AlB2-type TaB2 (P6/mmm) by PET-OMAD-S (machine-learned potential) → volume of the conventional unit cell 27.10 Å³, number of formula units Z 1
Rb$_2$LiYCl$_6$ (Fm$\bar{3}$m) by HSE → unit cell volume (40 atoms) 1124 Å³, volume per atom 28.11 Å³
BaSr4Ca8 (C2/m) by GGA-PBEsol → volume of the conventional unit cell (Z = 2) 1177 Å³
SrMoCO$_2$ (P4/mmm) by SOGGA → cell volume 63.33 Å³, number of atoms in the cell 5, volume per atom 12.67 Å³
Y$_4$Si$_3$Se (I4/mmm) by r²SCAN → unit cell volume 395.7 Å³, number of atoms in the cell 16, volume per atom 24.73 Å³
Ga$_2$SbP (P$\bar{4}$m2) by GGA-PBE → unit-cell volume 100.6 Å³, number of atoms in the cell 4
BGaAlP3 (Imm2) by MACE-MPA-0 (machine-learned potential) → unit cell volume 209.9 Å³, number of formula units Z 2
Al$_2$TeSe$_4$ (I4/m) by sX-LDA → volume of the unit cell 344.9 Å³, number of atoms in the cell 14
Hf$_2$AgGa (Fm$\bar{3}$m) by PET-MAD-S 1.6 (machine-learned potential) → unit cell volume (Z = 4) 300.2 Å³
NbCr2W2 (Cm) by GGA-PBEsol → cell volume V (Z = 4) 286.4 Å³, volume per atom 14.32 Å³
Hg$_4$TeSe$_3$ (P$\bar{4}$3m) by PET-OMAD-S (machine-learned potential) → unit-cell volume 242.1 Å³, number of formula units Z 1
RuAl2 (Fddd) by GGA-PBEsol → unit cell volume (Z = 8) 328.9 Å³
Co$_4$Ga$_3$Ge (Im$\bar{3}$m) by r²SCAN → volume of the unit cell 187.2 Å³, number of formula units Z 2, volume per atom 11.70 Å³
CsK$_3$H$_4$ (I4/mmm) by r2SCAN+rVV10 → unit cell volume 397.9 Å³, number of formula units Z 2
Y$_2$NiAg (P2$_1$/m) by r²SCAN → unit cell volume (Z = 2) 178.6 Å³
SnMoS4 (P-6m2) by LDA → unit cell volume (Z = 1) 113.2 Å³, volume per atom 18.86 Å³
SrAg$_2$In$_5$ (Immm) by PET-MAD-S 1.6 (machine-learned potential) → unit-cell volume (16 atoms) 402.8 Å³
MnFe8Co3Ni4 (P4mm) by PET-OMat-S (machine-learned potential) → unit cell volume (Z = 1) 178.6 Å³
Y2AgZn2 (C2/m) by r²SCAN → volume of the unit cell (Z = 4) 439.4 Å³
Ba7SrPb6Ti2O24 (R32) by HSE → cell volume (hexagonal axes) 1758 Å³, number of atoms in the cell 120
SnGe$_3$ (P3m1) by PET-MAD-S 1.6 (machine-learned potential) → conventional cell volume (4 atoms) 104.5 Å³
AgGe$_4$P$_3$ (Amm2) by r²SCAN → unit cell volume (Z = 2) 344.5 Å³
InGa$_2$BP$_4$ (Imm2) by GGA-PBEsol → cell volume V 607.7 Å³, number of atoms in the cell 32, volume per atom 18.99 Å³
WSi$_3$O$_8$ (Immm) by GGA-PBEsol → unit cell volume 209.8 Å³, number of atoms in the cell 24